First-principles data

Formula & Space group & Functional & Remark & Result \\
\hline
W$_{3}$MoO$_{12}$ & I4mm, No. 107 & PET-OMat-S (machine-learned potential) & - & conventional cell volume (32 atoms) 458.2 Å³ \\
Sc2HfZn6 & P6/mmm & r²SCAN & - & conventional cell volume 151.7 Å³; number of formula units Z 1; volume per atom 16.85 Å³ \\
HgSiO3 & R-3 & HSE06 & - & conventional cell volume (hexagonal axes, Z = 6) 327.0 Å³ \\
HfZr$_{3}$Si$_{2}$Ge$_{2}$ & Pm, No. 6 & LAK & - & conventional cell volume 148.1 Å³; number of formula units Z 1; volume per atom 18.51 Å³ \\
Sc2Pt10SiGe & I4/mmm & PBEsol & - & conventional cell volume 437.5 Å³; number of formula units Z 2 \\
tin monoselenide & P3m1, No. 156 & optB88-vdW & doubtful: it relaxed to a cell whose proportions differ from the given one's by over 8% & conventional cell volume (2 atoms) 61.55 Å³; volume per atom 30.77 Å³ \\
scandium tellurate & P321, No. 150 & r²SCAN & - & conventional cell volume (Z = 3) 319.7 Å³ \\
CsPbBr$_{2}$Cl & P4/mmm, No. 123 & LDA & - & conventional cell volume (5 atoms) 185.5 Å³ \\
strontium gallate & P2$_{1}$/c, No. 14 & HSE06 & - & conventional cell volume 810.3 Å³; number of formula units Z 8 \\
HfGeS & P4/nmm & PBEsol & - & conventional cell volume (6 atoms) 101.5 Å³; volume per atom 16.92 Å³ \\
Ga$_{2}$AlAs$_{3}$ & Pm, No. 6 & GFN1-xTB (tight binding) & - & conventional cell volume 278.0 Å³; number of atoms in the cell 12 \\
BaZnSi & P$\bar{6}$m2, No. 187 & r²SCAN & - & conventional cell volume (Z = 1) 80.21 Å³ \\
La$_{2}$Al$_{2}$Se$_{3}$S & Cm, No. 8 & PBEsol & - & conventional cell volume 373.7 Å³; number of formula units Z 2 \\
ZrIrCuAl & F$\bar{4}$3m, No. 216 & PBEsol & - & conventional cell volume (Z = 4) 245.3 Å³ \\
ZrNbMoCu & F$\bar{4}$3m, No. 216 & TM & - & conventional cell volume (Z = 4) 267.9 Å³ \\
C$_{13}$H$_{9}$N$_{3}$O$_{4}$Se & P$\bar{1}$, No. 2 & r2SCAN+rVV10 & - & conventional cell volume (60 atoms) 609.6 Å³ \\